Computed values

* Ga3Ni2Sr (P6/mmm): DFT-r2SCAN volume of the conventional unit cell (Z = 1) 100.5 Å³
* HfNb3Zn (P4mm): DFT-r2SCAN volume of the conventional unit cell 179.7 Å³, number of formula units Z 2
* Re3TaS4Te4 (Pm): r2SCAN+D3(BJ) volume of the conventional unit cell (Z = 1) 261.7 Å³, volume per atom 21.81 Å³
* Ga2Cu2ZrLa (P-6m2): DFT-HSE06 volume of the conventional unit cell 117.6 Å³, number of formula units Z 1
* NaTlO2 (I41/amd): MACE-MPA-0 (machine-learned potential) volume of the conventional unit cell (Z = 4) 224.5 Å³, volume per atom 14.03 Å³
* La2Ba2O2S3 (C2/m): DFT-PBEsol volume of the conventional unit cell (18 atoms) 452.2 Å³, volume per atom 25.12 Å³
* Al5GaN5Sb (P3m1): rev-vdW-DF2 volume of the conventional unit cell (Z = 1) 159.0 Å³
* Os5MoSi4 (P4/mmm): DFT-r2SCAN volume of the conventional unit cell 262.0 Å³, number of atoms in the cell 20, volume per atom 13.10 Å³
* Fe2Co2Al (R-3m): EAM (force field) volume of the conventional unit cell (hexagonal axes, 15 atoms) 181.1 Å³, volume per atom 12.08 Å³
* SnCu2Ag (P-6m2): DFT-r2SCAN volume of the conventional unit cell 70.97 Å³, number of formula units Z 1
* Sc2YS3 (P-3m1): DFT-PBEsol volume of the conventional unit cell 109.0 Å³, number of atoms in the cell 6
* Ni3Co2Si10 (I4/mmm): DFT-PBEsol volume of the conventional unit cell 380.6 Å³, number of atoms in the cell 30
* zinc-blende BAs: PET-OMAD-S (machine-learned potential) volume of the conventional unit cell 109.1 Å³, number of formula units Z 4
* Ti2Mo2CN3 (P3m1): DFT-PBE volume of the conventional unit cell (Z = 1) 80.75 Å³
* HfGe7Si4Se24 (P1): r2SCAN+rVV10 volume of the conventional unit cell 967.7 Å³, number of atoms in the cell 36, volume per atom 26.88 Å³
* Zr2NbCN2 (I4mm): PET-OMAD-S (machine-learned potential) volume of the conventional unit cell 139.5 Å³, number of atoms in the cell 12
* Sn2TiBa3O9 (P-3m1): r2SCAN+D3(BJ)-ATM volume of the conventional unit cell (15 atoms) 203.2 Å³
* Nb3Ti (Immm): r2SCAN+rVV10 volume of the conventional unit cell 140.9 Å³, number of atoms in the cell 8
* Al7Cd (P4/mmm): DFT-PBEsol volume of the conventional unit cell (8 atoms) 136.0 Å³, volume per atom 17.00 Å³
* Y4Te3Se2S2 (C2): DFT-PBEsol volume of the conventional unit cell (22 atoms) 610.3 Å³
* Ca3Ba2Si7 (P-62m): DFT-r2SCAN volume of the conventional unit cell (Z = 1) 296.5 Å³
* ZnLiCsSe2 (I-4m2): DFT (LDA) volume of the conventional unit cell (10 atoms) 237.9 Å³
* Au3Si (Pm-3m): DFT-PBEsol volume of the conventional unit cell (Z = 1) 66.68 Å³
* antifluorite PbMg2: DFT-r2SCAN volume of the conventional unit cell 317.7 Å³, number of formula units Z 4
* rhombohedral Bi: PET-OMat-S (machine-learned potential) volume of the conventional unit cell (hexagonal axes, 6 atoms) 220.1 Å³
* Al2InAg3Se6 (I-4): MACE-MPA-0 (machine-learned potential) volume of the conventional unit cell 1276 Å³, number of atoms in the cell 48
* Hf3GaN2 (P6_3/mmc): DFT-r2SCAN volume of the conventional unit cell (12 atoms) 169.0 Å³
* Lu3InO6 (Pm): SevenNet-0 (machine-learned potential) volume of the conventional unit cell 141.2 Å³, number of formula units Z 1
* CaRbCl3 (P4/mbm): DFT-HSE06 volume of the conventional unit cell (Z = 2) 307.9 Å³
* NbSiP (C2/m): DFT-r2SCAN volume of the conventional unit cell 188.2 Å³, number of formula units Z 4
* Au3Cu2 (Fmmm): EAM (force field) volume of the conventional unit cell (20 atoms) 298.8 Å³
* WZr15O32 (P1): DFT-r2SCAN volume of the conventional unit cell (Z = 1) 539.5 Å³